{"formula": "Ti4MnIr", "sg": "P4/mmm, #123", "xc": "r²SCAN", "unit cell volume [Å³]": 90.18, "number of formula units Z": 1}